First-principles data

Q: What does DFT-HSE06 give for Ga<sub>4</sub>Pt<sub>2</sub>Sc in R-3m?
A: The formation enthalpy is -0.9 eV atom⁻¹.

Task: estimate the DFT-HSE06 result for Ge<sub>2</sub>Te<sub>5</sub> in C2/m (remark: doubtful: it includes the strain energy of another functional's geometry).
Answer: formation enthalpy 0.0 eV atom⁻¹

Q: What does vdW-DF-cx give for AlInS<sub>2</sub> in Pnma (remark: doubtful: it includes the strain energy of another functional's geometry)?
A: The formation enthalpy is -0.9 eV atom⁻¹.

Q: What does rev-vdW-DF2 give for CsErZnTe3 in Cmcm?
A: The formation enthalpy is -1.1 eV atom⁻¹.

Q: What does DFT-HSE06 give for Ni<sub>2</sub>LaPC in Cmcm?
A: The formation enthalpy is -0.4 eV atom⁻¹.

Task: estimate the r²SCAN+U result for SnNpBr<sub>6</sub> in P-31c.
Answer: formation enthalpy -1.3 eV atom⁻¹

Task: estimate the SevenNet-0 (machine-learned potential) result for Ta<sub>2</sub>CaKO<sub>6</sub> in Cmmm.
Answer: formation enthalpy -2.8 eV atom⁻¹

Task: estimate the DFT-r2SCAN result for RuRhTa in P6<sub>3</sub>/mmc.
Answer: formation enthalpy -0.4 eV atom⁻¹

Task: estimate the r²SCANh result for YCrO4 in I41/amd.
Answer: formation enthalpy -2.8 eV atom⁻¹

Q: What does DFT-PBEsol give for Sr2SnO4 in Cmce?
A: The formation enthalpy is -2.5 eV atom⁻¹.

Q: What does DFT (LDA) give for Ti2Pt in I4/mmm?
A: The formation enthalpy is -0.7 eV atom⁻¹.

Q: What does DFT (LDA) give for CuRuAl2 in P4/mmm (3 + 3 superlattice) (remark: doubtful: it includes the strain energy of another functional's geometry)?
A: The formation enthalpy is -0.5 eV atom⁻¹.

Q: What does DFT-r2SCAN give for Sr2AuF6 in Cmce?
A: The formation enthalpy is -3.2 eV atom⁻¹.

Task: estimate the DFT (LDA) result for TiAl<sub>4</sub>GeO<sub>10</sub> in Amm2 (remark: doubtful: it includes the strain energy of another functional's geometry).
Answer: formation enthalpy -3.2 eV atom⁻¹

Task: estimate the DFT-r2SCAN result for Mo<sub>3</sub>MgS<sub>4</sub> in P-1.
Answer: formation enthalpy -1.0 eV atom⁻¹

Task: estimate the DFT-r2SCAN result for HfY<sub>2</sub>O<sub>5</sub> in Cmcm.
Answer: formation enthalpy -3.8 eV atom⁻¹